| compound | symmetry | system | theory | remark | result |
|---|---|---|---|---|---|
| amorphous HfO2 | - | H on O's site, mean over sites | HSE | this method failed its lab check; a learned potential made the glass | ε(0/+) − Ev 4.82 eV; Ec − ε(0/+) 0.79 eV; ε(−/0) − Ev 4.59 eV; Ec − ε(−/0) 1.02 eV |
| zincite (ZnO) | - | Cl–vacancy defect pair (Cl_{O}–V_{Zn}) | HSE | - | ε(0/+) − Ev 0.41 eV; Ec − ε(0/+) 2.12 eV; ε(−/0) − Ev 0.77 eV; Ec − ε(−/0) 1.76 eV |
| LiNbO3-type MgTiO3 | R3c | Al at the Ti position (Al_{Ti}) | HSE | further charges may be stable | ε(−/0) − Ev 0.98 eV; Ec − ε(−/0) 4.13 eV |
| Ba4O3 | P-43m | F on O's site | r²SCAN+rVV10 with HSE06 band edges | - | ε(0/+) − Ev 0.20 eV; Ec − ε(0/+) 0.25 eV; ε(−/0) − Ev 0.35 eV; Ec − ε(−/0) 0.10 eV |
| beta-Ga2O3 | C2/m | C–Mg defect pair (C_{O}–Mg_{Ga}) | HSE | - | ε(−/0) − Ev 3.36 eV; Ec − ε(−/0) 0.82 eV; ε(2−/−) − Ev 3.82 eV; Ec − ε(2−/−) 0.36 eV |
| CuPt-ordered In0.5Ga0.5P | R3m | Mg at the Ga position (Mg_{Ga}) | HSE | - | ε(−/0) − Ev 0.04 eV; Ec − ε(−/0) 1.45 eV |
| 4H-SiC | P63mc | Be–Ga defect pair (Be_{Si}–Ga_{Si}) | r²SCAN | - | ε(−/0) − Ev 0.17 eV; ε(2−/−) − Ev 0.71 eV; ε(3−/2−) − Ev 1.43 eV |
| Cu2ZnIn2S5 | Cm | F on S's site, site 2a at 0.5 0 0.77 | r²SCAN with HSE06 band edges | - | ε(0/+) − Ev 1.14 eV; Ec − ε(0/+) 0.02 eV |
| ZrO2 | Pca21 | K at the Zr position (K_{Zr}) | r²SCAN with HSE06 band edges | - | ε(−/0) − Ev 1.13 eV; Ec − ε(−/0) 4.37 eV; ε(2−/−) − Ev 1.54 eV; Ec − ε(2−/−) 3.96 eV; ε(3−/2−) − Ev 1.61 eV; Ec − ε(3−/2−) 3.88 eV |
| TeO2 | Fdd2 | interstitial O (O_{i}) | HSE | further charges may be stable | ε(2−/0) − Ev 2.21 eV; Ec − ε(2−/0) 2.19 eV |
| SrAgSF | P4/nmm | Ag-site vacancy (V_{Ag}) | DD-RSH-CAM | The perfect crystal gains by a distortion that a defect or a carrier set off in another calculation, so it is probably unstable at 0 K, and these numbers are for the undistorted form | ε(−/0) − Ev 0.05 eV; Ec − ε(−/0) 3.07 eV |
| CaSc2O4 | Fd-3m | O-site vacancy (V_{O}) | HSE | further charges may be stable | ε(+/2+) − Ev 2.99 eV; Ec − ε(+/2+) 2.58 eV; ε(0/+) − Ev 4.16 eV; Ec − ε(0/+) 1.41 eV |
| trirutile Li2GeF6 | - | F-site vacancy (V_{F}), site 4f at 0.28 0.28 0 | HSE | - | ε(0/+) − Ev 5.73 eV; Ec − ε(0/+) 3.08 eV; ε(−/0) − Ev 6.00 eV; Ec − ε(−/0) 2.81 eV |
| BaGaAlTe4 | P4/nbm | H interstitial (H_{i}) | r²SCAN+rVV10 with HSE06 band edges | - | ε(−/+) − Ev 1.40 eV; Ec − ε(−/+) 0.26 eV |